Formula, Space group, Theory, Remark, Result
B1 Be2 Li1 O4, "I-42m, No. 121", r²SCAN, -, unit cell volume (16 atoms) 111.0 Å³
niobium vanadium ruthenium carbide (NbVRuC), "P-6m2, No. 187", PET-MAD-S 1.6 (machine-learned potential), -, unit cell volume (8 atoms) 100.6 Å³
Ge1 O8 Si3, "Pmmm, No. 47", PBEsol+U, -, unit cell volume 98.99 Å³; number of formula units Z 1
H2 N1 O3 Rb3 Si1, "P-1, No. 2", r²SCAN, -, unit cell volume 318.6 Å³; number of atoms in the cell 20; volume per atom 15.93 Å³
C1 Ge6 Sn1, "Cm, No. 8", GFN1-xTB (tight binding), -, unit cell volume 348.0 Å³; number of formula units Z 2
rocksalt lanthanum monoselenide, "Fm-3m, No. 225", LDA, -, unit cell volume (Z = 4) 215.4 Å³; volume per atom 26.92 Å³
Ti2MoPt, Fm-3m, r²SCAN, -, unit cell volume (Z = 4) 245.1 Å³
Ba4Mn4Sn3Ge, I4mm, HSE, not the ground state; doubtful, unit cell volume (24 atoms) 747.6 Å³; volume per atom 31.15 Å³
Au-Li-Cu compound AuLiCu2, "P4/mmm, No. 123", r²SCAN, -, unit cell volume 52.11 Å³; number of atoms in the cell 4
Mo-Pt compound MoPt7, "P-6m2, No. 187", r²SCAN, -, unit cell volume 122.4 Å³; number of atoms in the cell 8
silver(I) oxide, "Pnma, No. 62", BEEF-vdW, -, unit cell volume (12 atoms) 186.2 Å³; volume per atom 15.52 Å³
indium bismuth antimonide (In4BiSb3), "I4mm, No. 107", MACE-MPA-0 (machine-learned potential), -, unit cell volume 500.8 Å³; number of formula units Z 2
RhIn2, Fm-3m, rSCAN, -, unit cell volume (Z = 4) 252.8 Å³
V-Rh-Ni compound V5Rh6Ni, "Immm, No. 71", r²SCAN, -, unit cell volume (24 atoms) 315.8 Å³
Al2 S1 Se2, "Imm2, No. 44", GGA-PBEsol, -, unit cell volume 236.5 Å³; number of formula units Z 2
silica, "P1, No. 1", PET-OMat-S+D3(BJ) (machine-learned potential), -, unit cell volume 206.1 Å³; number of formula units Z 4; volume per atom 17.18 Å³